Calculated properties

* BaBi2S4 in Cmcm, orthorhombic: LDA (remark: doubtful) hole effective mass m_h* harmonically averaged over directions 0.388 m₀
* YAgO2 in P63/mmc: HSE06 calculated band gap 3.9 eV
* CuMg(OH)4 in P-1: r2SCAN+U+rVV10 calculated density 3.04 g/cm3, energy relative to the most stable decomposition products 47 meV per atom
* Pd8Al2Te in C2/m, monoclinic: r2SCAN average interband ε₂ between 800 and 2500 nm 33
* LiAg2Ge in Fm-3m, cubic: r2SCAN bulk modulus B 76 GPa
* Li2Sn(OH)6 in P2_1/c, monoclinic: r2SCAN bulk modulus B 47 GPa
* LaZn2PN4 in I-42m: r2SCAN static dielectric constant κ 17
* Sm6Co2In in Immm, orthorhombic: r2SCAN closest Co–Co contact distance 2.22 Å, nearest-neighbour Sm–Co distance 2.75 Å, nearest-neighbour Sm–In distance 3.14 Å
* Rb2AgVS4 in Fddd, orthorhombic, holes: HSE06+SOC thermopower S with 1e+18 carriers/cm³ at 600 K 712 μV K⁻¹, thermopower S with 1e+19 carriers/cm³ at 600 K 514 μV K⁻¹, thermopower S with 1e+20 carriers/cm³ at 600 K 318 μV K⁻¹, thermopower S with 1e+21 carriers/cm³ at 600 K 141 μV K⁻¹
* Ca4Cu3Si in Pmm2: r2SCAN bulk resistivity times mean free path along the axis where the product is largest 52.3 ×10⁻¹⁶ Ω m²
* PrCuAl3 in I4mm, tetragonal: r2SCAN ε_1 at 633 nm 2.3, dielectric loss factor ε″ at 633 nm wavelength 27
* SbO2F in Cc, monoclinic: r2SCAN K/G 1.09, compressional wave velocity 5.35 km s⁻¹, shear sound velocity 3.44 km s⁻¹, average acoustic velocity 3.77 km s⁻¹, T_Debye 483 K, minimal lattice thermal conductivity (k_min) 1.3 W/m·K
* Na2Te2O7 in Imma, at 300 K: r2SCAN phonon frequency at which cumulative κ_lat reaches 50% of the total 65 cm⁻¹, phonon frequency at which cumulative κ_lat reaches 90% of the total 274 cm⁻¹
* MnFePtCo in Imm2, orthorhombic: MACE-MPA-0 (machine-learned potential) volume per atom 13 A^3/atom
* Sr2ZrO4 in Pbam, orthorhombic, point defect V_O, 4g (0.21, 0.05, 0): r2SCAN with HSE06 band edges (remark: further charges may be stable) ZPL position for hole capture by a center of charge +1 3.15 eV, mean phonon energy of the q → q + 1 hole-capture transition with q = +1 48 meV, luminescence band maximum for radiative capture of a hole by the defect with charge +1 2.13 eV
* NaZnHP2O7 in P-1, triclinic: r2SCAN C11 128 GPa, C12 59.1 GPa, C13 38.8 GPa, C22 113 GPa, C23 26.8 GPa, C33 112 GPa